First-principles data

compound	space group	method	result
InB4P5	Imm2	SevenNet-0 (machine-learned potential)	unit cell volume (Z = 2) 276.6 Å³
Hg27NS26	F-43m	HSEsol	unit cell volume 5314 Å³; number of atoms in the cell 216
K3Sc(PO4)2	P-3	r²SCAN	unit cell volume (42 atoms) 586.3 Å³
ZnSiSb2	I-42d	HISS	unit cell volume (16 atoms) 433.9 Å³
Nb4C2PS	P-6m2	SOGGA11	unit cell volume (Z = 1) 109.1 Å³
HfRu4Zn2Ge	P4/mmm	rSCAN	unit cell volume (Z = 1) 113.9 Å³
Sc2Zn2Sn	C2/m	DFT-LDA	unit cell volume 179.9 Å³; number of formula units Z 2; volume per atom 17.99 Å³
TlInTaWO6	Imma	r²SCAN	unit cell volume (Z = 4) 590.4 Å³
Mg3NbIr4	P4/mmm	SevenNet-0 (machine-learned potential)	unit cell volume (8 atoms) 126.4 Å³
orthorhombic perovskite CaTiO3	-	r2SCAN+U	unit cell volume 223.4 Å³; number of formula units Z 4
La2MnTiO6	P21/c	r2SCAN+U	unit cell volume (20 atoms) 255.8 Å³
BaSrBiI	R3m	HSE	unit cell volume (hexagonal axes) 533.6 Å³; number of formula units Z 3
Ag2CaSnCl6	R3	DFT-LDA	unit cell volume (hexagonal axes, Z = 3) 728.4 Å³
BaSi2O2N2	Cmc21	GGA-PBE	unit cell volume 381.6 Å³; number of formula units Z 4
YScInN3	I4mm	PET-MAD-S 1.6 (machine-learned potential)	unit cell volume 155.5 Å³; number of formula units Z 2; volume per atom 12.96 Å³
KMgSb	P4/nmm	r2SCAN+rVV10	unit cell volume 188.3 Å³; number of formula units Z 2; volume per atom 31.39 Å³
PdPt5GeSi5	Pm	PET-OMat-S (machine-learned potential)	unit cell volume 181.9 Å³; number of formula units Z 1
Yb3PbC	Pm-3m	r2SCAN+rVV10	unit cell volume (5 atoms) 119.7 Å³
LiGdMg14Se16	I4/mmm	r²SCAN	unit cell volume 1340 Å³; number of atoms in the cell 64
AgIrF5	C2/c	r²SCAN	unit cell volume (Z = 4) 413.6 Å³
Nb8Re	I4/mmm	GAM	unit cell volume (Z = 2) 319.1 Å³
TiFeSi	Pnma	r²SCAN	unit cell volume (12 atoms) 160.8 Å³
YNiAl4Ga2	R-3m	HSE	unit cell volume (hexagonal axes, 24 atoms) 448.7 Å³; volume per atom 18.69 Å³
Ta	Im-3m	EAM (force field)	unit cell volume (2 atoms) 36.02 Å³; volume per atom 18.01 Å³